| crystal | space group | functional | result |
|---|---|---|---|
| SrCaTiSnO6 | P4mm | SevenNet-l3i5+D3(BJ) (machine-learned potential) | volume of the unit cell 126.7 Å³; number of formula units Z 1; volume per atom 12.67 Å³ |
| In5P2Sb3 | I-4m2 | HISS | unit cell volume 608.7 Å³; number of atoms in the cell 20 |
| K2Lu5Au3O10 | R3m | r²SCAN+rVV10 | unit cell volume (hexagonal axes) 914.4 Å³; number of atoms in the cell 60 |
| Na2FeS3 | P21 | r2SCAN | unit cell volume 260.9 Å³; number of formula units Z 2; volume per atom 21.74 Å³ |